CuAlS2 with Mg impurities at 10^15 cm⁻³, obtained under growth conditions of T = 800 °C, anion share 1 and Cu share 0.86 by VASP (PBEsol with hybrid band edges) → compensating charge density (log10 of the value in cm⁻³) 18.31, supersaturation expressed as a chemical potential difference -1.17 eV
WS2 with As impurities at 10^19 cm⁻³, grown at 900 °C under conditions corresponding to 0.1 on a scale from anion-poor (0) to anion-rich (1) by VASP (PBEsol) (remark: an upper limit) → compensating charge density (log10 of the value in cm⁻³) 12
CuGaO2 with Ca impurities at 10^18.5 cm⁻³, obtained under growth conditions of T = 900 °C, anion share 1 and Cu share 1 by VASP (PBEsol with hybrid band edges) → compensating charge density (log10 of the value in cm⁻³) 19.77
beryllium-doped 4H-SiC with a doping concentration of 10^17.4 cm⁻³, grown at 1525 °C, an anion share of 1 and a hydrogen pressure of 10^0 bar by our DFT code (r2SCAN) (remark: hydrogen from H2 or its compound with the anion, whichever gives it the lower chemical potential) → compensating charge density (log10 of the value in cm⁻³) 14.38, supersaturation expressed as a chemical potential difference 0.0460 eV
CuGaSe2, doped with 10^16 cm⁻³ Zn and 10^20.7 cm⁻³ Ag, grown at 950 °C with anion share 1 and copper share 1 and 10^0 bar of hydrogen, annealed at 400 °C by HSE (33% exact exchange) defect energies with mass action → compensating charge density (log10 of the value in cm⁻³) 17.82, supersaturation expressed as a chemical potential difference -0.0952 eV
Na-doped (10^17.8 cm⁻³) SnS alloyed with 10% SnSe and grown at 300 °C with an anion share of 0.85 by our DFT code (r2SCAN) (remark: an upper limit) → compensating charge density (log10 of the value in cm⁻³) 12
GaAs grown in a hydrogen ambient (10^−1 bar, 640 °C, anion share 0.4) with Zn at a doping level of 10^18.2 cm⁻³ and given a post-growth anneal at 475 °C by HSE (33% exact exchange) defect energies in mass action (remark: an upper limit) → compensating charge density (log10 of the value in cm⁻³) 12